First-principles data

Task: estimate the r2SCAN+rVV10 result for NH4NbO(C2O4)2·4H2O (space group P21/m).
Answer: m$_{e}$* 14.00 m_0

Task: estimate the r2SCAN result for Na$_{4}$LiOsO$_{6}$ (space group No. 12).
Answer: m$_{e}$* 5.20 m_0

Q: What does r2SCAN+U+rVV10 give for ZnCoCl$_{4}$ (space group No. 20)?
A: The m$_{e}$* is 8.50 m_0.

Q: What does r2SCAN give for Rb$_{2}$TlZrOF$_{5}$ (space group No. 107)?
A: The m$_{e}$* is 1.80 m_0.

Task: estimate the r2SCAN+rVV10 result for Tl2TeO3 (space group P21/c).
Answer: m$_{e}$* 1.10 m_0

Q: What does PBEsol give for KAg3ZrSe2S2 (space group Cmm2)?
A: The m$_{e}$* is 0.27 m_0.

Q: What does r2SCAN+U give for AgMo3O6(PO4)2 (space group P21/m)?
A: The m$_{e}$* is 5.30 m_0.

Q: What does r2SCAN give for HgPbZn3S3Te2 (space group Cm) (remark: doubtful)?
A: The m$_{e}$* is 0.34 m_0.

Q: What does r2SCAN+rVV10 give for C$_{17}$H$_{12}$BrClN$_{2}$O (space group No. 2)?
A: The m$_{e}$* is 24.00 m_0.

Task: estimate the r2SCAN+U+rVV10 result for Na$_{2}$NiBr$_{4}$ (space group No. 65).
Answer: m$_{e}$* 4.30 m_0

Q: What does r2SCAN+D3(BJ) give for BiSb$_{3}$Se$_{6}$ (space group No. 6)?
A: The m$_{e}$* is 0.14 m_0.

Q: What does PBEsol give for chalcopyrite-type CuPN$_{2}$ ((100)-plane biaxial strain: -0.8%)?
A: The m$_{e}$* is 0.42 m_0.

Q: What does PBEsol give for Cs$_{2}$Cu$_{2}$SSe (space group No. 38)?
A: The m$_{e}$* is 0.35 m_0.

Q: What does r2SCAN give for AgBS$_{2}$O$_{8}$ (space group No. 130)?
A: The m$_{e}$* is 0.71 m_0.

Task: estimate the r2SCAN result for CsPTeO5 (space group P-1).
Answer: m$_{e}$* 2.00 m_0

Task: estimate the r2SCAN result for CaBiO$_{2}$Cl (space group No. 11).
Answer: m$_{e}$* 0.93 m_0